* Re(0001)/HfN(110): r²SCAN+rVV10 work of separation W_sep 4.40 J/m^2, work of adhesion (limited to the metal's work of cohesion) 4.40 J/m^2, equilibrium wetting angle θeq 68 degrees, separation between the metal and substrate slabs 2.14 Å
* VSe₅ (space group Cmcm, no. 63): r²SCAN+rVV10 exfoliation energy per unit area 17.4 meV Å⁻²